DFT results

| formula | symmetry | theory | result |
|---|---|---|---|
| CaTa2O6 | P21/c | DFT (PBE) | net moment 0.00 μB/formula unit |
| YTe | P63/mmc | r2SCAN+rVV10 | net magnetic moment 0.00 μB/formula unit |
| BaCaMnO4 | I4mm | MS-PBEl | total spin moment per formula unit 0.00 μB |
| LaZr2Co2 intermetallic | No. 139 | r2SCAN meta-GGA | total spin moment 0.00 μB/formula unit |